Computed values

## Ti3Al (space group P63/mmc)
r2SCAN results
product of λ and the phonons' mean square energy in r2SCAN, with any correction for spin-orbit coupling: 144 meV²
logarithmic mean energy of the phonons that couple in r2SCAN, with any correction for spin-orbit coupling: 22.8 meV
depairing current density without defects: 0.00 MA/cm²

## hexagonal intermetallic PdBi (space group P6$_3$/mmc)
Eliashberg theory (on r2SCAN's linear response, with PBEsol's spin-orbit correction) results
product of λ and the phonons' mean square energy in r2SCAN, with any correction for spin-orbit coupling: 42 meV²
logarithmic mean energy of the phonons that couple: 8.1 meV